Computed values

Formula; Space group; Functional; Result
CsCaSb; P4/nmm, #129; r2SCAN+rVV10 shifted to the HSE06 gap; "refractive index at 589 nm (across c) 2.81; refractive index at 589 nm (along c) 2.85"
LaCdB₅O₁₀; P2₁/c, #14; r2SCAN shifted to the HSE06 gap; "refractive index at 589 nm (at 6° from a) 1.75; refractive index at 589 nm (along b) 1.77; refractive index at 589 nm (nearly perpendicular to the ab plane) 1.78"